compound & symmetry & functional & result \\
\hline
PtRu & No. 221 & PBEsol+DMFT & largest screened d-shell local moment in the paramagnetic phase 0.403 μB; highest instantaneous on-site magnetic moment of the d electrons 1.670 μB; m*/m$_{band}$ 1.316 \\
Na$_2$CsPS$_4$ & No. 121 & r2SCAN+rVV10 & Na quadrupolar coupling constant C$_Q$ (absolute value) 2.86 MHz; highest NQR transition frequency for Na 1.43 MHz; electric field gradient V$_{zz}$ at P 0.157 ×10²¹ V/m²; η$_Q$(P) 0.00; electric field gradient V$_{zz}$ at S 19.4 ×10²¹ V/m²; η$_Q$(S) 0.07 \\
Mn$_3$Co$_3$Ge$_2$Te$_4$ & No. 187 & DFT-PBEsol & volume per atom 18 Å³/atom \\
Zn$_2$Ca$_5$Sb & No. 140 & DFT-r2SCAN & ρ × λ (worst axis) 44.5 ×10⁻¹⁶ Ω m²; transport spin polarisation -22 % \\